First-principles data

r²SCAN run on ScAgGeS3 in #63 finished: calculated band gap = 1.08 eV
revPBE0 run on Al4N3P in P-43m, at 4 GPa (remark: doubtful) finished: calculated band gap = 1.29 eV
HSE run on K2NaCl3 in #139 finished: calculated band gap = 6.31 eV
HSE run on ZrTa2N3 in #46 finished: calculated band gap = 0.00 eV
r2SCAN+rVV10 run on CuSbS2 in P-1 finished: calculated band gap = 0.67 eV [expt.: CuSbS2 (Pnma): band gap 1.5 eV]
GGA-PBEsol run on CuGe4Se3Te2 in #107, P = 1 GPa finished: calculated band gap = 0.00 eV
PBE0 run on Pt2Dy2O7 pyrochlore (remark: 4f levels left out) finished: calculated band gap = 3.92 eV
HSE run on CoTiS2 in #162 finished: calculated band gap = 0.00 eV
HSE run on yttrium borate in #167 finished: calculated band gap = 7.08 eV
HSE run on RbI2Br in #8 finished: calculated band gap = 2.41 eV
GGA-PBEsol run on Co5Zr in #191 finished: calculated band gap = 0.00 eV
HSE run on PtNi3Se8 in #166 finished: calculated band gap = 0.00 eV
r2SCAN0 run on iridium disulfide in #62 finished: calculated band gap = 2.21 eV [expt.: optical gap 0.9 eV (300 K, direct)]
HSE run on SnZr9O20 in #12 finished: calculated band gap = 4.88 eV
r²SCAN run on VScCa2O6 in #14 finished: calculated band gap = 2.07 eV
r²SCAN run on ZnCa2O3 in #36 finished: calculated band gap = 2.98 eV
HSE run on CsBeTiTe3 in P21/m finished: calculated band gap = 0.86 eV
GGA-PBEsol run on ordered In2P0.5Sb0.5Bi in #115 finished: calculated band gap = 0.00 eV
HSE run on Pr3AsS5Cl2 in #9 (remark: 4f levels left out) finished: calculated band gap = 3.13 eV
G0W0 with spin-orbit coupling run on KSi3As3 in #55 finished: calculated band gap = 2.39 eV
LAK run on MgPb4Se4Te in #160 finished: calculated band gap = 0.97 eV
r²SCAN run on IrGdSi3 in #107 finished: calculated band gap = 0.00 eV
HSE run on Bi2ZnSr2 in #72 finished: calculated band gap = 0.15 eV
r2SCAN+rVV10 run on AlHgSe2 in #140 finished: calculated band gap = 0.00 eV